{"formula": "Ba2Au4Ge3As", "sg": "P-4m2", "xc": "r2SCAN", "states at the Fermi level per eV per atom of its element (Ba 5d)": 0.45, "states at the Fermi level per eV per atom of its element (Au 5d)": 0.15, "states at the Fermi level per eV per atom of its element (Ge 4s)": 0.045, "states at the Fermi level per eV per atom of its element (Ge 4p)": 0.63, "states at the Fermi level per eV per atom of its element (As 4s)": 0.051, "states at the Fermi level per eV per atom of its element (As 4p)": 0.43}
{"formula": "Ti4Zn5", "sg": "I4/mmm", "xc": "r2SCAN", "states at the Fermi level per eV per atom of its element (Ti 3d)": 0.67, "states at the Fermi level per eV per atom of its element (Zn 3d)": 0.009}